First-principles data

compound  space group  theory  result
Ge3SiI6  P3m1  r²SCAN+rVV10  unit cell volume 341.0 Å³; number of formula units Z 1; volume per atom 34.10 Å³
MnHgCl2  C2/m  PBEsol  unit cell volume (Z = 2) 204.2 Å³; volume per atom 25.53 Å³
WMoN2  P-6m2  PET-OMAD-S (machine-learned potential)  unit cell volume 79.08 Å³; number of atoms in the cell 8; volume per atom 9.886 Å³
InAlO3  Pnma  HSE06  unit cell volume (20 atoms) 194.8 Å³
PbAl2HfO6  R32  SevenNet-0 (machine-learned potential)  unit cell volume (hexagonal axes) 319.7 Å³; number of atoms in the cell 30
WSeTe  R3m  PET-OMat-S+D3(BJ) (machine-learned potential)  unit cell volume (hexagonal axes, Z = 3) 198.9 Å³
Ca4PSbO  I4mm  MACE-MPA-0 (machine-learned potential)  unit cell volume (14 atoms) 343.3 Å³
NaCdPb  Pnma  r²SCAN  unit cell volume (12 atoms) 332.6 Å³
bct indium  -  PET-MAD-S 1.6 (machine-learned potential)  unit cell volume (2 atoms) 52.03 Å³
TaTi2W3  P4/mmm  PET-OMat-S (machine-learned potential)  unit cell volume (6 atoms) 98.51 Å³
TaV2W3  Cmmm  LDA  unit cell volume (Z = 2) 177.7 Å³; volume per atom 14.81 Å³
Li2SrCr2Se5  C2/m  r²SCAN  unit cell volume 840.0 Å³; number of atoms in the cell 40
Cs3Al2H3F6  P63/mmc  r²SCAN+rVV10  unit cell volume 504.3 Å³; number of formula units Z 2
Zn3Al4O9  C2/m  HSE06  unit cell volume (32 atoms) 283.2 Å³
TiSe  Pnma  AM05  unit cell volume (8 atoms) 134.6 Å³
FeCo4  R-3m  SevenNet-l3i5 (machine-learned potential)  unit cell volume (hexagonal axes, Z = 3) 161.2 Å³; volume per atom 10.74 Å³
CaAg2  P6/mmm  r²SCAN  unit cell volume (3 atoms) 69.96 Å³
SrLaAl4  F-43m  r²SCAN  unit cell volume 548.2 Å³; number of formula units Z 4
CdBr  C2/m  r²SCAN+rVV10  unit cell volume (8 atoms) 233.8 Å³
PbCdSe2  Pmn21  PBE  unit cell volume (8 atoms) 234.1 Å³
Mg2ZrO4  C2/m  r²SCAN  unit cell volume (14 atoms) 180.2 Å³
La5Ag2Sn  I4/mcm  PET-OMat-S (machine-learned potential)  unit cell volume 1004 Å³; number of atoms in the cell 32; volume per atom 31.36 Å³
PAsO4  Pnma  LDA  unit cell volume 276.5 Å³; number of formula units Z 4
PrAu4Zn2  I4/mmm  r²SCAN  unit cell volume 262.8 Å³; number of formula units Z 2; volume per atom 18.77 Å³
ScTi2Pt  P42/mmc  r²SCAN  unit cell volume 137.3 Å³; number of formula units Z 2
PbGe  P3m1  PBEsol  unit cell volume 158.5 Å³; number of atoms in the cell 6; volume per atom 26.41 Å³
Sc3FeSn3  C2/m  r²SCAN  unit cell volume 617.1 Å³; number of atoms in the cell 28
zirconium dodecaboride  Fm-3m  SCAN+rVV10  unit cell volume (Z = 4) 401.1 Å³
CrSbF8  C2/c  r²SCAN+U  unit cell volume 655.6 Å³; number of formula units Z 4
Na2C2O4  P21/c  r²SCAN+rVV10  unit cell volume 181.9 Å³; number of formula units Z 2
MgSnZn2O4  Imm2  rev-vdW-DF2  unit cell volume (Z = 2) 264.3 Å³
chalcopyrite copper gallium sulfide  -  r²SCAN  unit cell volume 300.8 Å³; number of formula units Z 4